Compound; Space group; Case; Theory; Remark; Result; measured
NiS; P2₁3; -; GGA-PBEsol; -; bulk modulus 90 GPa; NiS (NiAs type, P63/mmc): bulk modulus 156 GPa (isothermal, powder XRD)
Ga₅Lu₃O₁₂; Ia3̄d; -; r²SCAN; -; "mean linear thermal expansion (100 K) 3.2 ppm/K; mean linear thermal expansion (200 K) 5.9 ppm/K; mean linear thermal expansion (300 K) 7.3 ppm/K; mean linear thermal expansion (400 K) 8.1 ppm/K; mean linear thermal expansion (500 K) 8.5 ppm/K; mean linear thermal expansion (700 K) 8.9 ppm/K"; -
AgMgAsO4; I-4; Ag vacancy; r2SCAN with HSE06 band edges; further charges may be stable; "transition level above valence band (0/-1) 1.75 eV; transition level below conduction band (0/-1) 1.77 eV"; -
PbSr₄I₄; C2/m; at 300 kelvin; r2SCAN+rVV10; -; "median speed (heat carriers along the worst direction) 1.0 km/s; median lifetime (heat carriers along the worst direction) 19 ps"; -
Be2GaAl5Si2N10; P21; -; r²SCAN; -; cohesive energy 5.69 eV/atom; -
AgC₂O₂; P2₁/c; -; r2SCAN+rVV10; -; "largest acousto-optic figure of merit for longitudinal sound 44.90 10⁻¹⁵ s³/kg; largest Brillouin figure n⁷p²/ρv 1375.8 10⁻⁹ m² s/kg; change of the mean refractive index with pressure 19.90 10⁻³ per GPa; largest stress-optic coefficient 57.71 per TPa"; -
Co₃N; P6₃22; under biaxial strain of -0.8% in the (101̄0) plane; r²SCAN; -; "density of states within about 0.2 eV of the Fermi level 0.923 states/eV per atom; spin polarisation near the Fermi level -66.32 %; largest spin moment on one atom 1.312 μB"; -
Zn₄AuPdLa₂; Amm2; -; r²SCAN; -; "width of hyperbolic range 0.00 eV; mean interband ε2 from 800 to 2500 nm 38"; -
orthorhombic BiInO₃(100) with a hexagonal Be(101̄0) overlayer, fit 4; -; -; r2SCAN+rVV10; -; "shortest distance across 1.57 Å; interface dipole 0.661 eV"; -
Ba2BeNpSe5; Cmc21; -; r2SCAN+rVV10; -; sizes of spin moments (with spin-orbit coupling, Np) 2.87 μB; -
Ni₄PtCo₂; Imm2; (010) facet, 8.7 Å slab; r²SCAN; -; work function 4.79 eV; -
Te₂SeO₇; Pmn2₁; substitutional nitrogen impurity at the oxygen site (NO), 4b (0.16, 0.43, 0.24); r2SCAN+rVV10 with HSE06 band edges; -; "unpaired electrons (charge +3) 0.00; unpaired electrons (charge +2) 1; unpaired electrons (charge +1) 0.00; unpaired electrons (charge -1) 0.00"; -